MoV4Ti (Cmmm) by PET-OMat-S (machine-learned potential) => bulk modulus B 162 GPa